Computed values

DFT-r2SCAN run on HfCo4Sn in F-43m finished: perceptual lightness L* = 82, CIELAB a* = 0.00, yellowness (b*) = 5, C* (CIELAB color) = 5
PET-MAD-S 1.6 (machine-learned potential) run on Y2Au2ZnHg2 in P1 finished: volume = 21.7 A^3/atom